Computed values

Crystal; Space group; Functional; Result
AlInCa; Pnma, orthorhombic; r2SCAN; "unit cell volume (Z = 4) 296.9 Å³; volume per atom 24.74 Å³"
Al3Co2; I4/mmm, tetragonal; PET-OMat-S (machine-learned potential); unit cell volume (10 atoms) 124.3 Å³
RhLa3Se2; I4/mmm, tetragonal; PET-OMat-S (machine-learned potential); unit cell volume (Z = 2) 336.7 Å³
Mg3Hg2S4Se; I-4m2, tetragonal; PBEsol; "unit cell volume 486.8 Å³; number of formula units Z 2"
GaFe5V4; P4/mmm, tetragonal; PBEsol; "unit cell volume (10 atoms) 114.1 Å³; volume per atom 11.41 Å³"
NiAl; C2/m; PBEsol; unit cell volume (Z = 6) 146.4 Å³
HfGe3Si2N8; Pm, monoclinic; MACE-MPA-0 (machine-learned potential); "unit cell volume (14 atoms) 176.3 Å³; volume per atom 12.59 Å³"
WTa3SeTe7; Cm, monoclinic; rev-vdW-DF2; "unit cell volume (Z = 2) 623.2 Å³; volume per atom 25.97 Å³"
Co2ReMoP2; Pmn21, orthorhombic; PET-OMat-S (machine-learned potential); "unit cell volume (12 atoms) 144.4 Å³; volume per atom 12.03 Å³"
Ga3In2P4Sb; Cm, monoclinic; HSE06; unit cell volume (20 atoms) 480.7 Å³
Y2CuO4; I4/mmm; r²SCAN+U; "unit cell volume (14 atoms) 172.3 Å³; volume per atom 12.31 Å³"
WCrSi4; F222, orthorhombic; HSEsol; "unit cell volume (24 atoms) 295.1 Å³; volume per atom 12.30 Å³"
SnAuCu2; F-43m, cubic; PBEsol; unit cell volume (Z = 4) 251.6 Å³
La2NH3; R3m, rhombohedral; r2SCAN; unit cell volume (hexagonal axes, 18 atoms) 289.8 Å³
cubic dilithium sulfide; -; r²SCANh; "unit cell volume (12 atoms) 183.6 Å³; volume per atom 15.30 Å³"
SnCdS2; R3m, rhombohedral; r²SCAN+D3(BJ); "unit cell volume (hexagonal axes) 329.7 Å³; number of formula units Z 3"